PdCu3(110) grown on NaInS2(10-14) / r²SCAN+rVV10 (remark: this method failed a lab check: work of separation) / W_sep: 1.54 J/m2